Calculated properties

Cs2Hg6S7 (P42nm, tetragonal) / BLYP / cell volume (30 atoms): 957.6 Å³